compound; symmetry; method; C_p at 300 K (PBEsol) [J/(mol K)]
Na2U3F12; P3; PBEsol, quasi-harmonic to first order, at constant pressure, with the electrons' part, if any; 406
ZnSnB2O6; R-3; PBEsol, quasi-harmonic to first order, at constant pressure; 161
OsV14Sb; Pm-3m; PBEsol, quasi-harmonic to first order, at constant pressure, with the electrons' part, if any; 384
CuZr2Se4; Fd-3m; PBEsol, quasi-harmonic to first order, at constant pressure, with the electrons' part, if any; 170.1